First-principles data

La2Y3Co (P-1) by r2SCAN meta-GGA -> ⟨V_Bader⟩(La) 36.7 Å3, ⟨V_Bader⟩(Y) 26.1 Å3, ⟨V_Bader⟩(Co) 32.9 Å3
Ce₂WC₂ (P4₂/mnm, #136) by r2SCAN meta-GGA -> resistivity–mean free path product along the worst axis 114 ×10⁻¹⁶ Ω m²
P-3m1 Zr5Te6(10-11) on Fm-3m CaSe(100) by r2SCAN+rVV10 (remark: this method failed a lab check: work of separation) -> W_sep 0.36 J/m^2
Si/Si₀.₆₈₇₅Ge₀.₁₈₇₅Sn₀.₁₂₅, coherently strained to (001)-oriented Ge₀.₉₉Sn₀.₀₁ by HSE06 with spin–orbit coupling -> band offset CBM(Si₀.₆₈₇₅Ge₀.₁₈₇₅Sn₀.₁₂₅) − CBM(Si) 0.436 eV, band offset VBM(Si) − VBM(Si₀.₆₈₇₅Ge₀.₁₈₇₅Sn₀.₁₂₅) -0.186 eV, calculated Eg(Si) 0.442 eV, calculated Eg(Si₀.₆₈₇₅Ge₀.₁₈₇₅Sn₀.₁₂₅) 0.693 eV
CsTiSeS₂ (100) (P1̄, #2), t_film = 16.1 Å by GGA-PBEsol -> surface energy σ 0.32 J/m^2
La6Co13Sn (I4/mcm), (001) surface, ending in Sn over 2 La by r2SCAN meta-GGA -> work function φ 4.63 eV
SrAg₂SiSe₂S₂ (C2, #5) by r2SCAN meta-GGA -> elastic constant C46 0.5 GPa
TiTe/6H-SiC(0001) by r2SCAN with HSE06 band edges (remark: this method failed its lab check) -> n-type SBH 0.42 eV, p-type SBH 2.49 eV
LaCu2Al2 (I4/mmm) by r2SCAN meta-GGA -> aluminum 3p occupation number per atom 2.5, barycentre of the filled part of the Al 3p band referenced to the Fermi energy -2.37 eV
CaPt₃O₆ (Cmmm, #65), oxygen vacancy, Wyckoff site 8p, x = 0.21, y = 0.37, z = 0, growth conditions that most favour this defect by r2SCAN with HSE06 band edges (remark: further charges may be stable) -> E_f(q = 0, EF = E_VBM) 1.73 eV
ordered SnAs₀.₅P₀.₅ (Amm2, #38) by r2SCAN meta-GGA -> L* 80, color coordinate a* -2, CIELAB b* -7, CIELAB chroma 7
Bi₂Sb₂Te₃ (R3̄m, #166) by r2SCAN+rVV10 -> density of states at the Fermi level with spin-orbit coupling 0.05 per eV per atom
Sr₂CaCu₃O₆ (C2/m, #12) by r2SCAN meta-GGA -> mean atomic volume 12.7 Å³ per atom
P63/mmc AlTi4N3(0001) on Pnma CaZrO3(001) by r2SCAN+rVV10 with HSE06 band edges (remark: this method failed a lab check: a barrier's change between two metals on one substrate) -> n-type SBH 0.789 eV, p-type SBH 4.84 eV
C2H8Cl2CoN4S2 (Cc) by r2SCAN+rVV10 -> elastic constant C11 36.4 GPa, elastic constant C12 14.9 GPa, elastic constant C13 14.4 GPa, elastic constant C22 15.4 GPa, elastic constant C23 8.7 GPa, elastic constant C33 31.4 GPa
AgCuAl2S4 (I-42m), Cu on Al's site, in the growth that favours it most by r2SCAN with HSE06 band edges -> E_f(q = +2, EF = E_VBM) 0.59 eV, E_f(q = +1, EF = E_VBM) 1.20 eV, E_f(q = 0, EF = E_VBM) 0.97 eV, E_f(q = -1, EF = E_VBM) 1.28 eV, E_f(q = -2, EF = E_VBM) 2.87 eV